Calculated properties

With DFT-LDA, we obtain for CaMg₂La (Immm, #71) a density of states within about 0.4 eV of the Fermi level of 0.957 states/eV per atom.
Calculations on a neutral yttrium-on-zirconium antisite defect (Y_Zr) in YZrMo₄ (F4̄3m, #216) (24-atom host supercell) with DFT (PBEsol) yield a density of states within about 0.4 eV of the Fermi level of 0.920 states/eV per atom.
With optB86b-vdW, we obtain for Sr₃Ta₂O₃S₄ (P6₃, #173) a density of states within about 0.4 eV of the Fermi level of 0.282 states/eV per atom.
Calculations on CrNi₂Al (Pm3̄m, #221) with DFT (PBEsol) (remark: not the ground state) yield a density of states within about 0.4 eV of the Fermi level of 0.924 states/eV per atom, a spin polarisation near the Fermi level of 12.77 % and a largest spin moment on one atom of 2.248 μB.
With r2SCAN meta-GGA, we obtain for a bismuth atom occupying a tin lattice site (Bi_Sn) (site 2 of 4) in Au₆CuInSn₈ (P3̄m1, #164) (sublattice concentration 1/24) (remark: doubtful) a density of states within about 0.4 eV of the Fermi level of 0.338 states/eV per atom.
Calculations on V₂NbTa₂C₅ (R3m, #160) with r2SCAN+SOC yield a density of states within about 0.4 eV of the Fermi level of 0.433 states/eV per atom.
With r2SCAN+SOC, we obtain for a hafnium atom occupying a niobium lattice site (Hf_Nb) in Ta₃NbMo₄ (P4/mmm, #123) (sublattice concentration 1/4) a density of states within about 0.4 eV of the Fermi level of 0.773 states/eV per atom.
Calculations on Sc6Co3In2Ga (Cmmm) with HSE06 hybrid DFT yield a density of states within about 0.4 eV of the Fermi level of 0.333 states/eV per atom, a spin polarisation near the Fermi level of 12.98 % and a largest spin moment on one atom of 1.837 μB.
Calculations on HfRuSi (Pnma) with BEEF-vdW yield a density of states within about 0.4 eV of the Fermi level of 0.489 states/eV per atom.
Calculations on a gallium atom occupying a tin lattice site (Ga_Sn) (site 1 of 3) in AuSn₄Sb₃ (Pmn2₁, #31) (sublattice concentration 1/16) with DFT (PBEsol) yield a density of states within about 0.4 eV of the Fermi level of 0.241 states/eV per atom.
Calculations on Ti₂Co (Fd3̄m, #227) with DFT (PBEsol) yield a density of states within about 0.4 eV of the Fermi level of 1.268 states/eV per atom.
Calculations on PdGe₂ (Cmce, #64) ([001] axis strained uniaxially by +3%) with DFT (PBEsol) yield a density of states within about 0.4 eV of the Fermi level of 0.360 states/eV per atom, an energy relative to the unstrained cell of 6.073 meV/atom and a uniaxial stress, positive in tension of 3.590 GPa.
With optB88-vdW, we obtain for a gold atom occupying a zinc lattice site (Au_Zn) (site 3 of 5) in Ba₂AgZn₇ (P4̄m2, #115) (sublattice concentration 1/28) a density of states within about 0.4 eV of the Fermi level of 0.588 states/eV per atom.
Calculations on a neutral Cu vacancy (site 2 of 3) in YZr2Cu9 (R-3m) (36-atom cell) with r2SCAN meta-GGA yield a density of states within about 0.4 eV of the Fermi level of 0.701 states/eV per atom.
Calculations on a cobalt atom occupying a nickel lattice site (Co_Ni) (site 1 of 2) in RhNi₃Al₄ (P4/mmm, #123) (sublattice concentration 1/12) with DFT (PBEsol) yield a density of states within about 0.4 eV of the Fermi level of 0.486 states/eV per atom.
Calculations on a neutral Zr vacancy (site 3 of 3) in YZr5N6 (C2/m) (36-atom cell) with r2SCAN+rVV10 yield a density of states within about 0.4 eV of the Fermi level of 0.240 states/eV per atom.
Calculations on CsUAuTe3 (Cmcm) (+1.2% biaxial strain in the (010) plane) with DFT-LDA yield a density of states within about 0.4 eV of the Fermi level of 1.172 states/eV per atom, a spin polarisation near the Fermi level of 98.67 %, a largest spin moment on one atom of 2.004 μB, an energy relative to the unstrained cell of 1.973 meV/atom and a mean in-plane stress, positive in tension of 0.702 GPa.
Calculations on Cu2GaFeO4 (P-6m2) with DFT (PBEsol) yield a density of states within about 0.4 eV of the Fermi level of 0.367 states/eV per atom, a spin polarisation near the Fermi level of -91.13 % and a largest spin moment on one atom of 0.923 μB.
Experiment gives NpSn3 (Pm-3m) an ordered moment of 0.3 μB (AuCu3 type, for Np, Mössbauer resonance). Calculations on NpSn₃ (Pm3̄m, #221) with optPBE-vdW yield a density of states within about 0.4 eV of the Fermi level of 1.704 states/eV per atom and a largest spin moment on one atom of 3.958 μB.
With HSE06 hybrid DFT, we obtain for neutral interstitial gold (Auᵢ) in Au₅Ag₇ (Pmm2, #25) (36-atom host supercell) (remark: doubtful) a density of states within about 0.4 eV of the Fermi level of 0.214 states/eV per atom.
Calculations on neutral interstitial lanthanum (Laᵢ) in La₂Pd₄Zn₃In (P4̄m2, #115) (30-atom host supercell) with OFR2 yield a density of states within about 0.4 eV of the Fermi level of 0.578 states/eV per atom.
Calculations on Hf3Nb4C2N5 (Cm) with DFT (PBEsol) yield a density of states within about 0.4 eV of the Fermi level of 0.339 states/eV per atom.
Calculations on a beryllium atom occupying a ruthenium lattice site (Be_Ru) in RuB₂ (Pmmn, #59) (sublattice concentration 1/8) with TM yield a density of states within about 0.4 eV of the Fermi level of 0.244 states/eV per atom.
Calculations on an aluminum atom occupying a titanium lattice site (Al_Ti) in delta′-Ti₂N (I4₁/amd, #141) (5% Al-doped) with HSE06 hybrid DFT yield a density of states within about 0.4 eV of the Fermi level of 0.304 states/eV per atom.
Calculations on Mo3VSe8 (Pmm2) with GFN1-xTB (tight binding) (remark: doubtful: it relaxed to a cell whose proportions differ from the given one's by over 8%) yield a density of states within about 0.4 eV of the Fermi level of 0.539 states/eV per atom.
Calculations on a carbon atom occupying an oxygen lattice site (C_O) in anti-ThCr2Si2-type La₂BiO₂ (sublattice concentration 1/10) with r2SCAN+rVV10 yield a density of states within about 0.4 eV of the Fermi level of 0.302 states/eV per atom.
With HSE06 hybrid DFT, we obtain for Ti₂Cu₂Al₁₁Ga (P1, #1) (short dopant–dopant distance) a density of states within about 0.4 eV of the Fermi level of 0.245 states/eV per atom.
Calculations on a neutral hafnium-on-platinum antisite defect (Hf_Pt) in HfPtPd₂ (P4/mmm, #123) (32-atom host supercell) with DFT (PBEsol) (remark: doubtful: the average over energy may be far from the value at the Fermi level itself, and can even change the other way) yield a density of states within about 0.4 eV of the Fermi level of 0.347 states/eV per atom.
With r2SCAN meta-GGA, we obtain for CoAuCuSn₃ (P3̄m1, #164) a density of states within about 0.4 eV of the Fermi level of 0.485 states/eV per atom.
Calculations on YMn₂Sn₂ (Fmmm, #69) with r2SCAN+rVV10 yield a density of states within about 0.4 eV of the Fermi level of 0.474 states/eV per atom, a spin polarisation near the Fermi level of -48.79 % and a largest spin moment on one atom of 4.041 μB.
With r2SCAN meta-GGA, we obtain for TiTaCoRuAl₄ (Pmm2, #25) a density of states within about 0.4 eV of the Fermi level of 0.609 states/eV per atom and an energy of mixing from TiTaCo2Al4 and TiTaRu2Al4 in the P4mm structure of 4.554 meV/atom.
With TPSS, we obtain for LaAg₄Sn (F4̄3m, #216) a density of states within about 0.4 eV of the Fermi level of 0.505 states/eV per atom.